w-BN (P63mc), self-trapped electron | r²SCAN (remark: no self-trapped carrier was found) | trapping energy: 0.00 eV